DFT results

CsNa2Bi (Pmmn), -0.5% uniaxial strain along [010] / r2SCAN meta-GGA / lowest optical phonon at the zone centre (negative if imaginary) 36.29 cm⁻¹
pseudocubic Si3P4 (P-43m, No. 215), Si_P defect, at the defect's most favorable μ limit / r²SCAN with HSE06 band edges / formation energy with Fermi level at valence band top (charge +3) 1.80 eV / formation energy with Fermi level at valence band top (charge +2) 1.18 eV / formation energy with Fermi level at valence band top (charge +1) 0.82 eV / formation energy with Fermi level at valence band top (charge 0) 1.36 eV / formation energy with Fermi level at valence band top (charge -1) 2.62 eV
monoclinic TlBiP2S7 (P2_1/c, No. 14) / r2SCAN meta-GGA / electron density of states mass 3.7 m_e / effective density of conduction states at 300 K 1.8e+20 per cm³ / distance to the next conduction band 0.00 eV / hole mass 1.3 m_e / hole density of states mass 1.4 m_e / effective density of valence states at 300 K 4.2e+19 per cm³
tetragonal GaGe2Sb (I-42d, No. 122) / r²SCAN+rVV10 / free path beyond which half of the heat is carried at 300 K by the Boltzmann equation in r2SCAN 230.8 nm / share of the heat-carrying phonons' scattering that is by four-phonon collisions at 300 K by the Boltzmann equation in r2SCAN 9.4 %
orthorhombic Sr2Al3 intermetallic (Fdd2, No. 43) / r2SCAN meta-GGA / colour CIELAB (L*) 82 / colour CIELAB (a*) -1 / colour CIELAB (b*) 6 / colour CIELAB (C*) 6
monoclinic PrSBr (P2_1/c, No. 14) / r²SCAN+rVV10 (remark: 4f levels left out) / theoretical least direct gap 2.99 eV
orthorhombic barium iridium silicide BaIrSi (Cmce, No. 64) / r2SCAN meta-GGA / energy of the cheapest swap of two unlike atoms 2.29 eV
tetragonal scandium cobalt germanide ScCo4Ge6 (I-42m, No. 121) / r2SCAN meta-GGA / shear modulus 66.0 GPa / Young's modulus 172 GPa / Poisson ratio 0.31 / density 7.40 g/cm³ / hydrostatic bulk modulus 148 GPa / universal anisotropy index 1.6